First-principles data

[r²SCAN+rVV10 with HSE06 band edges] NaCl-type ThP(100)/orthorhombic PbCl₂(100) interface (remark: this method failed a lab check: a barrier's change between two metals on one substrate): hole barrier = 3.65 eV
[PBEsol+DMFT] tetragonal MnKCl₃ in P4/mbm, No. 127 (remark: not the ground state): largest lasting moment of a d shell in the paramagnet = 4.859 μB, largest instantaneous moment of a d shell = 4.873 μB
[r²SCAN+rVV10] Pnnm NiSb2(010) on Pmc21 ScAlN2(100) [wurtzite (11-20)]: shortest distance across = 2.18 Å, interface dipole = 2.53 eV
[r²SCAN+U] orthorhombic Ni₂La₃O₇ in Cmcm, No. 63: formation energy = -2.81 eV/atom
[HSE06] fergusonite NbYO₄(0 1 0) surface in C2/c, No. 15, terminated by 2 O over Y, from the bulk band edges: surface ionization energy = 8.42 eV
[r2SCAN] CoGa4 in Im-3m, (100) surface, ending in half a plane of Co over 4 Ga: outer atoms move out from slab middle (Co) = -0.44 Å
[r2SCAN] orthorhombic Ni₁₃Lu₄C₄ in Cmmm, No. 65: width of hyperbolic range = 0.00 eV, mean interband ε2 from 800 to 2500 nm = 39
[r2SCAN] orthorhombic Al₅Pt₃Ca in Cmcm, No. 63: reflectance (450 nm) = 42 %, reflectance (550 nm) = 62 %, reflectance (633 nm) = 70 %, reflectance (650 nm) = 71 %
[r2SCAN] orthorhombic PuK₃O₄ in Cmmm, No. 65: energy above hull = 0.0 meV/atom, cohesive energy = 4.49 eV/atom, density = 5.02 g/cm³, formation energy with spin-orbit coupling = -2.382 eV/atom
[r2SCAN] Hf3MnCo2 in P4/mmm: colour CIELAB (L*) = 75, colour CIELAB (a*) = 0.00, colour CIELAB (b*) = -4, colour CIELAB (C*) = 4
[the bands' velocities (r²SCAN, with PBEsol's spin-orbit correction)] AuCu3-type Tl₃Y in Pm3̄m, No. 221: plasma energy in r2SCAN = 5.63 eV
[r²SCAN+rVV10 shifted to the HSE06 gap] C8H12F6N3P in P-1: refractive index at 589 nm (at 28° from a) = 1.52, refractive index at 589 nm (at 35° from c) = 1.57, refractive index at 589 nm (at 55° from b) = 1.62
[r²SCAN with HSE06 band edges] orthorhombic SnCdCu₂Se₂S₂ in Fmm2, No. 42, antimony atom occupying a tin lattice site (Sb_Sn), under the most favorable growth conditions for the defect: formation energy with Fermi level in mid gap = 0.69 eV
[r²SCAN+U] Fr2CrCl5·4H2O in C2/c: volume = 18.8 Å³/atom
[r²SCAN with spin–orbit coupling] MnSnSb in Fddd: magnetic anisotropy constant = 0.83 MJ/m³, magnetic anisotropy energy = 0.33 meV per magnetic atom, magnetic anisotropy field = 3.6 T, magnetic hardness parameter = 1.75, bound on the energy product = 68 kJ/m³, spin magnetisation = 0.58 T
[PBEsol] rhombohedral Al₄CoPtRh₂ in R3̄m, No. 166: bulk modulus = 201 GPa
[r2SCAN] Ba3Cu2RuO9 in P-3m1: shear modulus = 51.0 GPa, Young's modulus = 135 GPa, Poisson ratio = 0.32, density = 6.82 g/cm³, hydrostatic bulk modulus = 124 GPa, universal anisotropy index = 2.8
[r²SCAN+rVV10] tetragonal MgF₂(110) covered by A15 W(100) (remark: this method failed a lab check: work of separation): work of separation = 0.71 J/m²
[r2SCAN] orthorhombic ZrHfSi₂ in Pmn2₁, No. 31: volume = 17.3 Å³/atom
[MACE-MPA-0 (machine-learned potential)] orthorhombic CoIrRuNb in Pmmm, No. 47, under biaxial strain of +1.6% in the (001) plane, other dimensions fixed: energy relative to the unstrained cell = 13.72 meV/atom, mean in-plane stress, positive in tension = 9.277 GPa
[r2SCAN] cubic TiCd₆O₈(3 1 1) surface in Fm3̄m, No. 225: surface energy = 1.15 J/m2
[r²SCAN+rVV10] BAsO3 in P21/c: formation energy = -1.90 eV/atom
[rev-vdW-DF2] monoclinic Ta₂PdSe₆ in C2/m, No. 12: density of states within about 0.2 eV of the Fermi level = 0.507 states/eV per atom
[r²SCAN+U] NbVO4 in C2/m: mean on site force constant (Nb) = 548 N/m, mean on site force constant (V) = 299 N/m, mean on site force constant (O) = 224 N/m